Simulation summary

K4Hf3TiS8 (R-3m)
functional: MS0
remark: doubtful: it includes the strain energy of another functional's geometry
ΔH_mix relative to KHfS2 (R-3m) and KTiS2 (R-3m): -8.381 meV per atom